Simulation summary

ZrNiSi2 (Cmcm) by MACE-MPA-0 (machine-learned potential) -> unit-cell volume (16 atoms) 235.9 Å³
rock-salt CsCl (Fm-3m) by DFT (r2SCAN) -> unit-cell volume (Z = 4) 343.7 Å³, volume per atom 42.96 Å³
Nb2Ge (P4/nmm, No. 129) by DFT (PBEsol) -> unit-cell volume (6 atoms) 100.9 Å³, volume per atom 16.82 Å³
Ga3SmK3B12S12I (P6_322, No. 182) by PBE+D3 -> unit-cell volume (Z = 2) 1313 Å³
ZnPd2Mg (P4/mmm, No. 123) by PET-OMAD-S (machine-learned potential) -> unit-cell volume 58.45 Å³, number of formula units Z 1, volume per atom 14.61 Å³
Al2GaInO6 (R3, No. 146) by PBE+D3(BJ) -> unit-cell volume (hexagonal axes) 295.8 Å³, number of atoms in the cell 30
VTaO5 (P2_1/m, No. 11) by DFT (LDA) -> unit-cell volume (Z = 2) 174.5 Å³
BaMg11Ag (C2/m) by DFT (r2SCAN) -> unit-cell volume 637.5 Å³, number of atoms in the cell 26